Calculated properties

We ran r2SCAN+rVV10 on tetragonal titanium(IV) selenide (space group P42/mnm, tetragonal) and found that its cell volume (6 atoms) is 135.2 Å³ and its volume per atom is 22.53 Å³.

When rhombohedral ordered Ga0.5Al0.5Sb (space group R3m, rhombohedral) is calculated with PBE, the cell volume (hexagonal axes) is 360.9 Å³, the number of atoms in the cell is 12 and the volume per atom is 30.08 Å³.

When hcp Ni (space group P63/mmc) is calculated with revPBE, the cell volume (2 atoms) is 22.06 Å³ and the volume per atom is 11.03 Å³.

When Na4CaSc(PO4)3 (space group R3c) is calculated with r2SCAN, the cell volume (hexagonal axes) is 1595 Å³ and the number of formula units Z is 6.

When Ta4AlC3 (space group P63/mmc) is calculated with r2SCAN+D4, the cell volume is 203.5 Å³ and the number of atoms in the cell is 16.

When tetragonal CoMnKP2 (space group P4/nmm, tetragonal) is calculated with r2SCAN, the cell volume (Z = 2) is 189.7 Å³ and the volume per atom is 18.97 Å³.

We ran r2SCAN+U on cubic vanadium trifluoride (space group I4132, cubic) and found that its cell volume is 626.6 Å³, its number of atoms in the cell is 32 and its volume per atom is 19.58 Å³.

We ran r2SCAN+SOC on trigonal Al3PtTi2 (space group P3m1, trigonal) and found that its cell volume is 96.96 Å³ and its number of atoms in the cell is 6.

When Lu2(HPO3)3 (space group Pnma) is calculated with r2SCAN, the cell volume is 735.1 Å³ and the number of atoms in the cell is 68.

When Eu2O2(SO4) (space group C2/c) is calculated with r2SCAN, the cell volume is 447.8 Å³, the number of formula units Z is 4 and the volume per atom is 12.44 Å³.

When orthorhombic ordered AgTe0.5S0.5 (space group Cmc21, orthorhombic) is calculated with LDA, the cell volume is 365.5 Å³ and the number of atoms in the cell is 16.

When CaScAl (space group I4/mmm) is calculated with r2SCAN, the cell volume is 332.4 Å³ and the number of atoms in the cell is 12.